| formula | space group | case | method | remark | result |
|---|---|---|---|---|---|
| cubic K2Se(111) grown on rhombohedral In6WO12(0001) | - | - | r²SCAN+rVV10 | - | separation work 0.493 J m⁻²; minimum interfacial distance 2.67 angstrom; interface dipole barrier -2.24 eV |
| CoNi2Rh3Al6 | Pm, #6 | - | MACE-MPA-0 (machine-learned potential) | - | modulus of rigidity (Hill average) 87.89 GPa; Young's modulus (Voigt–Reuss–Hill average) 227.9 GPa; VRH Poisson's ratio 0.296; longitudinal sound velocity v_l (polycrystalline) 6.585 km/s; shear sound speed (polycrystalline) 3.542 km/s; Debye temperature Θ_D from the average sound velocity 503.6 K |
| tetragonal Tb2O2Te(101) grown on hexagonal WSe2(0001) | - | - | r²SCAN+rVV10 | - | separation work 0.490 J m⁻²; minimum interfacial distance 3.10 angstrom; interface dipole barrier -1.21 eV |
| MnTi3Sb2(PO4)6 | P1, #1 | - | r²SCAN+U | - | mean net atomic charge of Mn from Bader analysis 1.60 e; mean net atomic charge of Ti from Bader analysis 2.29 e; mean net atomic charge of Sb from Bader analysis 2.09 e; mean net atomic charge of P from Bader analysis 3.89 e; mean net atomic charge of O from Bader analysis -1.50 e |
| CuHg2GaTe3S | Cm, #8 | - | PBEsol | - | softest optical mode frequency at q = 0 (negative if unstable) 34.13 1/cm |
| NaLiH2S2 | C2, #5 | As_S, substituted fraction x = 1/8 | PBEsol+D3 | doubtful: the result may have an error that comes from the set-up or the analysis | largest local magnetic moment (spin contribution) 0.660 Bohr magnetons |
| NbPt6Ag | P4/mmm, #123 | - | r2SCAN | metallic, and in good metals electrons carry most of the heat | Pugh's ratio B/G 2.94; longitudinal wave speed c_L 4.38 km/s; sound velocity v_T (shear mode) 2.12 km/s; mean sound speed 2.38 km/s; Debye temperature T_D 283 K; minimum lattice thermal conductivity 0.77 W m-1 K-1 |
| Ta2W3Mo2 | C2/m, #12 | neutral v_W (8-fold site), vs. pure elements, 28 atoms/cell | HSE06 | doubtful: it includes the strain energy of another functional's geometry | energy of formation 4.35 eV |